Computed values

Q: What does r2SCAN with HSE06 band edges give for NiSi on Si(110), with segregated Be (remark: this method failed its lab check)?
A: The Ec − EF at the interface is 0.51 eV and the EF − Ev at the interface is 0.61 eV.